Computed values

When orthorhombic TiLaO3 is calculated with r²SCAN+U, the isochoric molar heat capacity at 50 K is 16.0 J/(mol K), the isochoric molar heat capacity at 100 K is 43.5 J/(mol K), the isochoric molar heat capacity at 200 K is 83.0 J/(mol K), the isochoric molar heat capacity at 298 K is 101.5 J/(mol K), the isochoric molar heat capacity at 600 K is 118.0 J/(mol K) and the isochoric molar heat capacity at 1000 K is 122.0 J/(mol K).
When Au2GeBi (R-3m) is calculated with DFT (r2SCAN), the distance to the convex hull is 78 meV/atom, the atomisation energy per atom is 3.18 eV/atom, the D(E_F) is 0.41 per eV per atom, the Sommerfeld constant without mass enhancement is 3.84 mJ/(mol K²), the calculated density is 12.69 g/cm^3 and the formation energy with SOC is 0.090 eV/atom.
When A15 AuV3 is calculated with DFT (r2SCAN), the isochoric molar heat capacity at 50 K is 22.8 J/(mol K), the isochoric molar heat capacity at 100 K is 58.8 J/(mol K), the isochoric molar heat capacity at 200 K is 86.0 J/(mol K), the isochoric molar heat capacity at 298 K is 93.2 J/(mol K), the isochoric molar heat capacity at 600 K is 98.0 J/(mol K) and the isochoric molar heat capacity at 1000 K is 99.2 J/(mol K).
When Co2MnNb (Fm-3m, #225) is calculated with r²SCAN, quasi-harmonic to first order, at constant pressure, with the electrons' part, if any, the constant-pressure heat capacity C_p at 300 K computed with the r2SCAN functional is 94.0 J/(mol K).
When PdNi6Si4 (P3m1) is calculated with PBEsol+DMFT, the electronic heat capacity coefficient is 18.13 mJ/(mol K²).
When rock-salt HfC (Fm-3m) is calculated with DFT (r2SCAN), the vibrational entropy at 50 K is 2.2 J/(mol K), the vibrational entropy at 100 K is 10.2 J/(mol K), the vibrational entropy at 200 K is 26.4 J/(mol K), the vibrational entropy at 298 K is 39.8 J/(mol K), the vibrational entropy at 600 K is 69.4 J/(mol K) and the vibrational entropy at 1000 K is 93.8 J/(mol K). As measured, HfC (Fm-3m) has a standard entropy of 41.21 J/(mol K) (298 K).
When Co2Ir (P-6m2) (on the lattice of Ru2Ir) is calculated with PBEsol+DMFT, the electronic heat capacity coefficient is 56.82 mJ/(mol K²).
When Al2NiIr2FeTi2 (P-4m2, #115) is calculated with PBEsol+DMFT, the electronic heat capacity coefficient is 12.816 mJ/(mol K²).
We ran r²SCAN+U on Ca2Co(BO3)2 (C2/m) and found that its isochoric molar heat capacity at 50 K is 24 J/(mol K), its isochoric molar heat capacity at 100 K is 80 J/(mol K), its isochoric molar heat capacity at 200 K is 150 J/(mol K), its isochoric molar heat capacity at 298 K is 186 J/(mol K), its isochoric molar heat capacity at 600 K is 238 J/(mol K) and its isochoric molar heat capacity at 1000 K is 258 J/(mol K).
We ran r²SCAN, harmonic, at constant volume on Re2Mo6WC9 (P-62m, #189) and found that its harmonic phonon specific heat C_ph at 298 K using the r2SCAN functional is 310 J/(mol K).
We ran r²SCAN+rVV10 on Bi2Sn6Ba (C2/m, #12) and found that its distance to the convex hull is 71 meV/atom, its atomisation energy per atom is 3.33 eV/atom, its D(E_F) is 0.29 per eV per atom, its Sommerfeld constant without mass enhancement is 6.21 mJ/(mol K²), its calculated density is 7.44 g/cm^3 and its formation energy with SOC is -0.198 eV/atom.
When InZr2Hf (P4/mmm, #123) is calculated with DFT (r2SCAN), the distance to the convex hull is 6 meV/atom, the atomisation energy per atom is 5.29 eV/atom, the D(E_F) is 0.74 per eV per atom, the Sommerfeld constant without mass enhancement is 6.96 mJ/(mol K²), the calculated density is 8.97 g/cm^3 and the formation energy with SOC is -0.258 eV/atom.
When Al8ZrY3 (R3m, #160) is calculated with DFT (r2SCAN), the distance to the convex hull is 17 meV/atom, the atomisation energy per atom is 4.47 eV/atom, the D(E_F) is 0.37 per eV per atom, the Sommerfeld constant without mass enhancement is 10.6 mJ/(mol K²) and the calculated density is 4.07 g/cm^3.
When YZr2In (Cmcm) is calculated with DFT (r2SCAN), the distance to the convex hull is 41 meV/atom, the atomisation energy per atom is 4.78 eV/atom, the D(E_F) is 0.75 per eV per atom, the Sommerfeld constant without mass enhancement is 7.04 mJ/(mol K²) and the calculated density is 6.16 g/cm^3.
When ordered AlAs0.5Sb0.5 (R3m, #160) is calculated with DFT (r2SCAN), the lowest Γ-point phonon frequency excluding acoustic modes (imaginary reported as negative) is 64.68 1/cm, the average linear CTE at 300 K is 4.987 10⁻⁶/K, the linear thermal expansion coefficient perpendicular to the c axis at 300 K is 5.273 10⁻⁶/K, the linear thermal expansion coefficient parallel to the c axis at 300 K is 4.417 10⁻⁶/K, the thermodynamic Grüneisen parameter γ_th at 300 K is 0.670 and the C_p(300 K) is 44.94 J/(mol K).
When GeSbTe3 (R-3, #148) is calculated with r²SCAN+rVV10, the isochoric molar heat capacity at 50 K is 67.0 J/(mol K), the isochoric molar heat capacity at 100 K is 99.5 J/(mol K), the isochoric molar heat capacity at 200 K is 117.0 J/(mol K), the isochoric molar heat capacity at 298 K is 121.0 J/(mol K), the isochoric molar heat capacity at 600 K is 124.0 J/(mol K) and the isochoric molar heat capacity at 1000 K is 124.5 J/(mol K).